Computed values

[AM05] (11-20) CdInPS surface in R3m, #160, 6.2 Å slab: surface EA = 4.03 eV
[r²SCAN] (11-1) LuYO₃ surface in C2, #5, LuO₃-terminated, with Lu₂YO₃ beneath, from the bulk band edges: surface EA = 0.83 eV
[HSE] (001) Eu(BH₄)₂ surface in Pbcn, #60, H-terminated, with H beneath, from the bulk band edges: surface EA = 2.20 eV
[HSE] BaAu2GeSe4 in I222, (001) surface, ending in AuSe2 over BaGe, from the bulk band edges: surface EA = 4.05 eV
[HSE] (100) Ca₆GeO₈ surface in Fm-3m, #225, O-terminated, with Ca₄O₂ beneath, from the bulk band edges: surface EA = 0.88 eV
[r²SCAN] (11-20) BaTiO₃ surface in P6₃/mmc, #194, terminated by a half layer of O, with O beneath, from the bulk band edges: surface EA = 3.81 eV [experiment: BaTiO3 (phase not stated): surface electron affinity 3.82 eV (conduction band minimum relative to vacuum)]
[r²SCAN] CaSnO2S in P4mm, (100) surface, ending in SnOS over CaO, from the bulk band edges: surface EA = 5.68 eV
[DFT-LDA] (101) RbSrSb surface in P4/nmm, #129, 9.3 Å slab: surface EA = 2.15 eV
[r²SCAN] moganite (SiO₂) in C2/c, #15, (110) facet, Si-terminated, with O beneath, from the bulk band edges: surface EA = 1.66 eV [experiment: SiO2 (amorphous): surface electron affinity 0.9 eV (298 K)]
[HSE] (10-1) Mg₂NiO₃ surface in C2/m, #12, Mg₂NiO₃-terminated, with Mg₂NiO₃ beneath, from the bulk band edges: surface EA = 0.38 eV
[r²SCAN] (103) T′-phase Nd₂CuO₄ surface, terminated by a half layer of O, with O and Nd beneath, from the bulk band edges (remark: 4f levels left out): surface EA = 5.25 eV
[HSE] SbOCl in P21/c, (001) surface, ending in SbO over Cl, from the bulk band edges: surface EA = 2.52 eV
[r2SCAN+D3(BJ)-ATM] (010) Y₂Zr₂O₇ surface in C2/m, #12, 14.1 Å slab: surface EA = 1.65 eV
[r²SCAN] (21-3) Y₄Zr₃O₁₂ surface in P-1, #2, Y₂ZrO₆-terminated, with Zr beneath, from the bulk band edges: surface EA = 1.12 eV
[HSE] (10-10) SrGa₁₂O₁₉ magnetoplumbite surface, terminated by Sr (out of SrGa₆O₂), with O, a half layer of O, Ga₆O₂ (out of SrGa₆O₂) and 2 O beneath, from the bulk band edges: surface EA = 3.61 eV
[r2SCAN+rVV10] Ta2W2O11 in R-3m, (0001) surface, ending in O over W, from the bulk band edges: surface EA = 5.95 eV